formula & symmetry & system & method & remark & result \\
\hline
hexagonal Si5C & P-6m2 & uniaxial [1-100] strain of -1% & WC & - & D(E) averaged from about 0.4 eV below to about 0.4 eV above EF 0.131 states/eV per atom \\
hexagonal Sr3IrN3 (strontium iridium nitride) & P63/m & oxygen-on-nitrogen substitution, substituted fraction x = 1/12 & PBEsol & - & D(E) averaged from about 0.4 eV below to about 0.4 eV above EF 0.578 states/eV per atom \\
rhombohedral Pt3NiSe8 (platinum nickel selenide) & R-3m & - & OFR2 & - & D(E) averaged from about 0.4 eV below to about 0.4 eV above EF 0.225 states/eV per atom \\
tetragonal Hf3Si2 (hafnium silicide) & P4/mbm & lead-on-hafnium substitution (6-fold site), substituted fraction x = 1/18 & PBEsol & - & D(E) averaged from about 0.4 eV below to about 0.4 eV above EF 0.594 states/eV per atom \\
trigonal Ti5VC3N3 & P3m1 & - & HISS & - & D(E) averaged from about 0.4 eV below to about 0.4 eV above EF 0.249 states/eV per atom \\
monoclinic VFeCo4B8 (vanadium iron cobalt boride) & C2/m & - & r2SCAN & - & D(E) averaged from about 0.4 eV below to about 0.4 eV above EF 0.346 states/eV per atom; spin polarization near the Fermi level 6.85 %; largest atomic spin magnetic moment 2.382 Bohr magnetons; enthalpy of mixing ΔH_mix from the Immm end members FeCo2B4 and VCo2B4 4.878 meV atom⁻¹ \\
tetragonal HfTiGe (hafnium titanium germanide) & P4/mbm & 1/1 superlattice & r2SCAN & doubtful: the average over energy may be far from the value at the Fermi level itself, and can even change the other way & D(E) averaged from about 0.4 eV below to about 0.4 eV above EF 0.474 states/eV per atom \\
tetragonal Au4S3 (gold sulfide) & I41/amd & lattice fixed to that of Cu4S3 & HSE06 & - & D(E) averaged from about 0.4 eV below to about 0.4 eV above EF 0.337 states/eV per atom \\
beta-Mn-type Mo3Al2C & - & platinum-on-aluminum substitution, doped with 12.5% platinum & PBEsol & doubtful: the cells may differ in a second way, such as a distortion that only some of them made, so their differences needn't come from the stated change & D(E) averaged from about 0.4 eV below to about 0.4 eV above EF 0.615 states/eV per atom \\
delta-WN & - & - & LDA & - & D(E) averaged from about 0.4 eV below to about 0.4 eV above EF 0.488 states/eV per atom \\
TiMn2Sb & Fm-3m & neutral Sb vacancy, 32-atom cell & r2SCAN & doubtful & D(E) averaged from about 0.4 eV below to about 0.4 eV above EF 0.451 states/eV per atom; spin polarization near the Fermi level -34.32 %; total magnetic moment per cell 39.88 Bohr magnetons; largest atomic spin magnetic moment 3.612 Bohr magnetons \\
cubic AgTeF6 & Fm-3m & - & HSE06 & - & D(E) averaged from about 0.4 eV below to about 0.4 eV above EF 0.148 states/eV per atom \\